crystal & symmetry & theory & remark & result \\
\hline
barium strontium indium arsenide (Ba₂SrIn₂As₄) & C2/m, No. 12 & r²SCAN with spin–orbit coupling & The undoped crystal's own electrons and holes change the coefficient by 10 μV/K or more up to 10¹⁸ per cm³ at 600 K and up to 10¹⁹ at 900 K, and the second set's often at heavier doping and lower temperature too. Those values, of which some even have their sign reversed, hang on the gap, and on giving electrons and holes the same relaxation time. r2SCAN usually makes a gap too narrow. HSE06 gives these bands a gap of 0.73 eV & undoped conductivity σ divided by scattering time τ at 300 K 0.00029 ×10¹⁸ per Ω m s; undoped conductivity σ divided by scattering time τ at 600 K 0.076 ×10¹⁸ per Ω m s; undoped conductivity σ divided by scattering time τ at 900 K 0.63 ×10¹⁸ per Ω m s \\
rhodium fluoride (RhF₃) & R3̄c, No. 167 & r²SCAN with spin–orbit coupling & The undoped crystal's own electrons and holes change the coefficient by 10 μV/K or more up to 10¹⁸ per cm³ at 900 K, and the second set's often at heavier doping and lower temperature too. Those values hang on the gap, and on giving electrons and holes the same relaxation time. r2SCAN usually makes a gap too narrow. HSE06 gives these bands a gap of 3.12 eV & undoped conductivity σ divided by scattering time τ at 900 K 0.0048 ×10¹⁸ per Ω m s \\